DFT results

With PET-OMAD-S (machine-learned potential), we obtain for chalcopyrite AISe a volume of the conventional unit cell (16 atoms) of 436.9 Å³.
With PBEsol, we obtain for triclinic Ga2S2SeTeZn [P1] a cell volume V (7 atoms) of 165.6 Å³.
Calculations on antifluorite distrontium silicide with r2SCAN+rVV10 yield a unit cell volume of 439.0 Å³ and a number of formula units Z of 4.
Calculations on cubic BiCo4Cu3O12 [Im-3] with r2SCAN+U yield a unit cell volume of 366.8 Å³ and a number of atoms in the cell of 40.
Calculations on trigonal Be2IP [P3m1] with PBE+D3(BJ) yield a cell volume (Z = 1) of 78.62 Å³.
With r2SCAN+rVV10, we obtain for NiPdAs4 [P21/c] a unit cell volume (12 atoms) of 202.4 Å³.
Calculations on trigonal B2Cd2F14Pd [P-3] with r2SCAN+rVV10 yield a cell volume of 228.0 Å³, a number of formula units Z of 1 and a volume per atom of 12.00 Å³.
With MACE-MPA-0 (machine-learned potential), we obtain for CoCu2Al [P4/mmm] a unit cell volume (Z = 1) of 48.50 Å³.
With r2SCAN+rVV10, we obtain for Pb5Bi4Ge2Te13 [P-1] a volume of the conventional unit cell (Z = 1) of 820.6 Å³.
Calculations on monoclinic As4GaIn3 [Pm] with MACE-MPA-0+D3(BJ) (machine-learned potential) yield a unit cell volume of 218.6 Å³, a number of formula units Z of 1 and a volume per atom of 27.33 Å³.
With PBE0, we obtain for hexagonal HoK3O7Si2 [P6_3/mcm] a conventional cell volume (Z = 6) of 1202 Å³.
With r2SCAN, we obtain for Ti3FeRh2 [P4/mmm] a volume of the unit cell of 84.32 Å³ and a number of formula units Z of 1.
With PBEsol, we obtain for CuPt-ordered InGaSb2 [R3m] a conventional cell volume (hexagonal axes) of 378.9 Å³ and a number of formula units Z of 3.
With PBE, we obtain for rhombohedral ordered Zn0.5Cd0.5SnO3 [R3] a cell volume (hexagonal axes) of 387.8 Å³ and a number of atoms in the cell of 30.
With r2SCAN, we obtain for trigonal As2Bi4Se3 [P-3m1] a conventional cell volume (9 atoms) of 267.2 Å³ and a volume per atom of 29.69 Å³.
With r2SCAN, we obtain for triclinic F6GeTi [P1] a volume of the conventional unit cell (Z = 2) of 231.8 Å³.